Calculated properties

At the r2SCAN meta-GGA level, Sr2ZnSbS5 (space group Cmc21) shows a volume of 23.6 Å³ per atom.
According to r2SCAN meta-GGA, Zn2GaNO2 (space group Cmc21) has a volume of 11.7 Å³ per atom.